DFT results

Sm2BeB2O7 (P212121) by HSE06 hybrid DFT → volume of the conventional unit cell 478.1 Å³, number of atoms in the cell 48, volume per atom 9.960 Å³
BeAgTlF₄ (P2₁/m, no. 11) by r2SCAN meta-GGA → volume of the unit cell (Z = 2) 200.9 Å³, volume per atom 14.35 Å³